Q: What does r2SCAN+U give for Tl₂CdMoF₆ [#225]?
A: The energy above hull is 111 meV/atom, the states at Fermi level is 0.15 per eV per atom, the unenhanced Sommerfeld coefficient is 3.6 mJ/(mol K²), the density is 7.01 g/cm³ and the formation energy with spin-orbit coupling is -2.154 eV/atom.

Task: estimate the r2SCAN+rVV10 result for Ni₂SnTe₂ [#194].
Answer: energy above hull 0.0 meV/atom, cohesive energy 3.94 eV/atom, states at Fermi level 0.61 per eV per atom, unenhanced Sommerfeld coefficient 7.20 mJ/(mol K²), density 7.90 g/cm³ and formation energy with spin-orbit coupling -0.281 eV/atom

Q: What does r2SCAN+rVV10 give for PdSbTe [P21/c]?
A: The energy above hull is 22 meV/atom, the cohesive energy is 3.61 eV/atom, the states at Fermi level is 0.47 per eV per atom, the unenhanced Sommerfeld coefficient is 3.30 mJ/(mol K²), the density is 7.98 g/cm³ and the formation energy with spin-orbit coupling is -0.356 eV/atom.

Task: estimate the r2SCAN result for VNiZn [#59].
Answer: energy above hull 55 meV/atom, cohesive energy 3.75 eV/atom, states at Fermi level 0.63 per eV per atom, unenhanced Sommerfeld coefficient 4.47 mJ/(mol K²) and density 7.83 g/cm³